{"formula": "orthorhombic Mg2VIr3", "sg": "Cmmm", "xc": "r²SCAN", "permittivity at 633 nm (ε1)": 12, "permittivity at 633 nm (ε2)": 32}
{"formula": "cubic Ta4Ni2N", "sg": "Fd-3m", "xc": "r²SCAN", "formation energy [eV per atom]": -0.68}